* CeNi2Al3 [P6/mmm]: PBE+D3 magnetic moment 0.00 μB/atom